Computed values

[r2SCAN+rVV10] SiSeF8 (No. 1): unit cell volume = 138.6 Å³, number of formula units Z = 1
[GGA-PBEsol] Fe3Co5 (No. 47): unit cell volume = 86.70 Å³, number of atoms in the cell = 8